PBE run on K₃GaSe₃ (space group P2₁/c, No. 14) finished: cell volume = 914.4 Å³, number of atoms in the cell = 28
PBEsol run on KAs₂ (space group Fd3̄m, No. 227) finished: cell volume (24 atoms) = 558.9 Å³
LDA run on InGaAl₂Sb₄ (space group P4̄m2, No. 115) finished: cell volume (8 atoms) = 235.8 Å³, volume per atom = 29.48 Å³
LDA run on Ag2ZnF4 (space group I-4) finished: cell volume (Z = 2) = 269.7 Å³
r²SCAN run on KLa₂Cl₅ (space group I4/mcm, No. 140) finished: cell volume (Z = 4) = 879.0 Å³
r²SCAN+D3(BJ) run on AlB₇N₈ (space group P6̄m2, No. 187) finished: cell volume (16 atoms) = 157.3 Å³
r²SCAN run on Al₄GeO₈ (space group C2/m, No. 12) finished: cell volume (26 atoms) = 256.9 Å³
PET-OMat-S+D3(BJ) (machine-learned potential) run on face-centered cubic argon finished: cell volume (4 atoms) = 156.6 Å³, volume per atom = 39.15 Å³
LDA run on Ta4GeC3 (space group P-43m) finished: cell volume = 124.6 Å³, number of formula units Z = 1, volume per atom = 15.58 Å³
HSE06 run on Cu₂ZnSiS₄ (CZSiS) (space group Pmn2₁, No. 31) finished: cell volume (16 atoms) = 293.3 Å³
r²SCAN run on Sc6Fe2Al (space group Immm) finished: cell volume (36 atoms) = 733.7 Å³
HSE06 run on MgCdSi₂As₄ (space group I4̄, No. 82) finished: cell volume = 378.7 Å³, number of atoms in the cell = 16